When Al2SrSi2 (space group #62) is calculated with r2SCAN, the C11 is 94.8 GPa, the C12 is 37.0 GPa, the C13 is 47.6 GPa, the C22 is 131 GPa, the C23 is 30.2 GPa and the C33 is 133 GPa.
When In4BP5 (space group #160) (at the lattice parameters of Ga4BP5) is calculated with r2SCAN, the lowest zone-centre optic mode frequency (negative when imaginary) is -42.47 1/cm.
When Fe3O2(PO4)2 (space group P21/c) is calculated with r2SCAN+U, the C11 is 189 GPa, the C12 is 87.5 GPa, the C13 is 99.3 GPa, the C22 is 124 GPa, the C23 is 91.0 GPa and the C33 is 183 GPa.
When electrons in LiNdGe (space group P-62m) is calculated with HSE06, the peak τ-scaled power factor σS²/τ at 300 K is 5.7 ×10¹⁰ W/(m K² s), the peak τ-scaled power factor σS²/τ at 600 K is 10 ×10¹⁰ W/(m K² s) and the peak τ-scaled power factor σS²/τ at 900 K is 14 ×10¹⁰ W/(m K² s).
We ran r2SCAN on CoFe3Ta2 (space group #194) and found that its average volume per atom is 13.3 Å3/atom.
We ran r2SCAN+rVV10 on SnGaCuSe4 (space group #82) and found that its formation energy from the elements is -0.50 eV atom⁻¹.
We ran r2SCAN+U+rVV10 on Cr2XeF10 (space group #2) and found that its energy above the hull (EAH) is 3 meV atom⁻¹, its mass per unit volume is 3.75 g cm⁻³ and its SOC-corrected formation energy is -2.163 eV atom⁻¹.
We ran PBEsol on Ti4As3 (space group #220) and found that its bulk modulus K is 146 GPa.
When YCsTe3O8 (space group #148) is calculated with r2SCAN (remark: has imaginary modes), the most imaginary phonon frequency is -46 1/cm and the highest phonon frequency ω_max is 835 1/cm.
When Bi2AuSr2 (space group #12) is calculated with r2SCAN+rVV10, the C46 is 0.4 GPa.
We ran r2SCAN on Pt8Rh2Zr (space group #12) and found that its number of 4d electrons per zirconium atom in filled states is 2.9, its EF-referenced center of mass of the occupied Zr 4d partial DOS is -3.70 eV, its number of 4d electrons per rhodium atom in filled states is 8.2, its EF-referenced center of mass of the occupied Rh 4d partial DOS is -2.60 eV, its number of 5d electrons per platinum atom in filled states is 8.9 and its EF-referenced center of mass of the occupied Pt 5d partial DOS is -3.52 eV.
We ran r2SCAN+rVV10 on C12H8CdN2O5 (space group #2) and found that its electron effective mass m* is 3.20 m_e.